| crystal | symmetry | functional | result |
|---|---|---|---|
| rhombohedral In2Mg2O5 | R3m, no. 160 | DFT (r2SCAN) | cell volume V (hexagonal axes) 348.9 Å³; number of formula units Z 3 |
| tetragonal Al5RhCa | P4/mmm, no. 123 | DFT (r2SCAN) | cell volume (7 atoms) 126.7 Å³ |
| monoclinic SnGe7Pb4 | Cm, no. 8 | MACE-MPA-0 (machine-learned potential) | unit cell volume 723.8 Å³; number of formula units Z 2 |
| rhombohedral Zn2HgMgS4 | R3m, no. 160 | DFT (r2SCAN) | cell volume (hexagonal axes) 524.1 Å³; number of formula units Z 3 |